formula & space group & system & functional & result \\
\hline
orthorhombic InSn$_{2}$Se$_{3}$ & Immm & - & r2SCAN+rVV10 & ΔH$_{f}$ -0.46 eV/atom \\
Ti2TaAl3 & Cmmm & (010) surface, 11.9 Å film & r2SCAN+SOC & near-Fermi-level density of states (DOS, window half-width ≈ 0.2 eV) 0.678 states/eV per atom \\
orthorhombic CaYRh$_{2}$Zn & Imm2 & - & r²SCAN & reflectivity at 450 nm 44 %; reflectivity at 550 nm 49 %; reflectivity at 633 nm 51 %; reflectivity at 650 nm 52 % \\
tetragonal ZrPd$_{5}$Ag$_{2}$ & I4/mmm & - & r²SCAN & V/N 16.1 A^3/atom \\